According to mBJ, MgCdZnO₃ (space group P3m1) (+1.5% uniaxial strain along [1-100], other dimensions held) has a calculated Eg^dir of 2.214 eV.
According to HSE06 hybrid DFT, a MgMnSe₂(001) slab (space group P-4m2) (terminated by a half-occupied layer of Mn over Se, from the bulk band edges) has a surface IP of 6.20 eV.
According to r2SCAN meta-GGA, Ag as a dilute alloying solute in Sr₃Al₂Ge₂ (space group Immm) (remark: it replaces Al; with a chemical potential of -0.41 eV for the replaced atom) has an enthalpy of solution from the pure element of -0.09 eV.
At the r2SCAN meta-GGA level, Ba(IO3)2 (space group C2/c) shows an rms vibrational amplitude of barium along a single axis at T = 298 K of 0.112 Å, an rms vibrational amplitude of iodine along a single axis at T = 298 K of 0.111 Å and an rms vibrational amplitude of oxygen along a single axis at T = 298 K of 0.139 Å.
According to r2SCAN+rVV10, Sr₃AlP₃ (space group Cmce) (at 600 K) has a lattice contribution to the thermal conductivity of 1.4 W/m-K, a lattice thermal conductivity κ_pure of isotopically pure material of 1.4 W/m-K, a κL at 100 nm grain size of 1.0 W/m-K, a thermal diffusivity due to phonons of 0.88 mm²/s, a volumetric heat capacity at constant volume of 1.53 MJ/(m³ K) and a heat-capacity-weighted anharmonic linewidth (% of frequency) of 4.5.
At the HSE06 hybrid DFT level, Cu₄Hg₂Si₂Te₃S₅ (space group Pm) shows a volume per atom of 22.6 Å³ per atom.
According to r2SCAN meta-GGA, Nb₄Mo₃Fe (space group Pmmm) has a d ln M/d ln V of 3.32 and an inverse volume compressibility of 204 GPa.
According to DFT (PBEsol), Fe₁₃Ga₃ (space group Amm2) has a density of states N(E) averaged over approximately EF ± 0.4 eV of 0.895 states/eV per atom, a DOS spin polarization near EF of -16.42 % and a largest local spin magnetic moment μ_spin of 2.395 μB.
According to r2SCAN meta-GGA, a configurationally random alloy of (Lu₀.₆₅Sc₀.₃₅)₂Si₂O₇ (space group C2/m) has an average Lu–O bond length of 2.22 Å and an average Sc–O bond length of 2.14 Å.
At the HSE06 hybrid DFT level, Rb₂Y₂SnO₆ (space group C2/m) shows a calculated energy gap of 4.73 eV.
According to r2SCAN meta-GGA, Hf2Pt3 (space group I4/mmm) (remark: has imaginary modes) has a most negative vibrational frequency of the lattice of -31 cm^-1 and a maximum phonon frequency of 177 cm^-1.
According to r2SCAN+rVV10, non-crystalline 25.8Ga₂O₃–47.8SnO₂–26.4ZnO (mol%) (remark: a learned potential made the glass) has a density ρ of 5.95 g/cm^3.
At the r2SCAN+rVV10 shifted to the HSE06 gap level, InGaBr4 (space group P2/c) shows an E_onset (direct absorption, α = 1/μm) of 3.91 eV, a calculated E_onset − Eg of 0.37 eV, an E_onset (direct absorption, α = 10/μm) of 4.37 eV, a direct contribution to the absorption coefficient at 589 nm of 0.00 per μm and a limiting efficiency of a 0.5-micrometre-thick solar cell based on the direct absorption spectrum of 0.2 %.
According to r2SCAN meta-GGA, CaLaAgSi₃ (space group Fmmm) has a main component Vzz of the EFG tensor at Ca of -0.89 ×10²¹ V/m², a (Vxx − Vyy)/Vzz at the Ca site of 0.27, a magnitude of e²qQ/h at the Ca site of 0.880 MHz, a highest Ca NQR frequency of 0.187 MHz, a main component Vzz of the EFG tensor at La of -1.51 ×10²¹ V/m² and a (Vxx − Vyy)/Vzz at the La site of 0.40.
At the r2SCAN+rVV10 level, dibarium nitride (space group R-3m) shows an energy barrier for interlayer sliding of 0.13 meV/Å² and an interlayer slip barrier (harder-to-shear interface if there are two) of 0.13 meV/Å².
At the HSE06 hybrid DFT level, BaSi₆N₈ (space group Imm2) shows a calculated smallest valence-to-conduction band separation at the same k-point of 4.94 eV.
At the DFT (PBEsol) level, Si₃C (space group P6₃mc) shows a formation enthalpy of 0.27 eV per atom.
According to r2SCAN meta-GGA, PuZrAs2 (space group R-3m) has a ħω_p of 0.60 eV, a Fermi-surface rms average of vF of 1.44 ×10⁵ m/s, a ρ0λ product of 261 ×10⁻¹⁶ Ω m², a minimum plasma frequency of 0.25 eV, a maximum plasma frequency of 0.72 eV and a product of bulk resistivity and mean free path (ρ0λ) along the optimal axis of 191 ×10⁻¹⁶ Ω m².
At the r2SCAN with HSE06 band edges level, the point defect As_N in w-aluminum nitride (in the growth that favours it most) shows a defect formation energy E^f for a mid-gap Fermi level of 3.72 eV.
At the r2SCAN+rVV10 level, C₂H₅Cl (space group P2₁/c) shows an electron effective mass me* along the a direction of 1.4 m_0, an electron mass parallel to the b-axis of 8.5 m_0 and an effective electron mass along c* of 11 m_0.
According to r2SCAN+rVV10 with HSE06 band edges, an ε-ZnO₂H₂ (010)/orthorhombic RuGa₂ (010) junction has a band offset VBM(film) − VBM(substrate) of -3.80 eV and a band offset CBM(film) − CBM(substrate) of 0.53 eV.
According to r2SCAN+rVV10, K₂MnZr₃S₈ (space group R3m) has a number of 3p electrons per potassium atom in filled states of 6.0, a centre of gravity of the occupied K 3p states with respect to the top of the valence band of -13.97 eV, a number of 3d electrons per manganese atom in filled states of 5.3, a centre of gravity of the occupied Mn 3d states with respect to the top of the valence band of -2.62 eV, a number of 4d electrons per zirconium atom in filled states of 2.6 and a number of 3p electrons per sulfur atom in filled states of 4.8.
According to r2SCAN+rVV10, CsNbSBr₄ (space group C2) has an average Bader volume of Cs of 36.7 Å³, an average Bader volume of Nb of 12.9 Å³, an average Bader volume of S of 31.1 Å³ and an average Bader volume of Br of 36.2 Å³.
According to r2SCAN meta-GGA, BaRh₄S₈ (space group C2/m) has a bulk modulus of 107 GPa.
At the r2SCAN+rVV10 level, La₃GaTe₂ (space group Fddd) shows a volume per atom of 33.2 Å³ per atom.
According to r2SCAN meta-GGA, TiVB₃ (space group Cmcm) has a bare intraband plasma frequency ħω_p of 3.27 eV, a lowest bare plasma energy over all polarisations of 3.13 eV, a position of the lowest plasmon resonance of 23.30 eV, an absorptance averaged over the solar spectrum in the opaque limit of 43 %, a visible light transmission (VLT) through a 10 nm film of 22 % and a spectral width of the indefinite-permittivity range of 0.00 eV.
At the r2SCAN meta-GGA level, Sr₂Ir₃PtGa₄ (space group P-4m2) shows a Fermi-level DOS including spin-orbit effects of 0.38 per eV per atom.
According to HSE06 hybrid DFT, In₃Ga₃PAs₅ (space group Pmm2) has an effective mass of electrons of 0.05 m_0.
At the r2SCAN+rVV10 level, MnB4 (space group P21/c) shows a m_spin(Mn) of 0.73 μB.
According to DFT-LDA, Pt₆Ge₃Si (space group C2/m) has a density of states N(E) averaged over approximately EF ± 0.4 eV of 0.365 states/eV per atom.
According to r2SCAN+rVV10 with HSE06 band edges, Fm-3m PbS(100) on I-4 Cu2ZnGeTe4(001) has a band offset VBM(film) − VBM(substrate) of -0.207 eV and a band offset CBM(film) − CBM(substrate) of -0.153 eV.
At the optB88-vdW level, ScCuS2 (space group P-421m) shows a formation enthalpy of -1.54 eV per atom.